Calculated properties

Crystal & Symmetry & Method & Cell volume V [Å³] & Number of atoms in the cell \\
\hline
SnZnAgNaS$_{4}$ & I-4 & r2SCAN0 & 377.1 & 16 \\